DFT results

Formula  Space group  Theory  Remark  Result
TiOsIrGa  F-43m  r2SCAN  -  D_calc 14.68 g/cm^3; ΔE vs. competing phases -39 meV/atom; cohesive energy (E_coh) 6.42 eV/atom
I41/amd YSi2(001) on P63/mmc MoS2(0001)  -  r2SCAN+rVV10  this method failed a lab check: work of separation  work of interfacial separation 0.35 J m-2
Mn3 Rb2 Te4  Ibam, orthorhombic  HSE06  -  theoretical bandgap energy 2.8 eV
Cu1 F4 Li1  P21/c, monoclinic  r2SCAN  -  effective electron mass at 6° to the ab-plane normal 2.9 m_e; electron mass parallel to the b-axis 7.7 m_e; electron mass 6° off the a-axis 11 m_e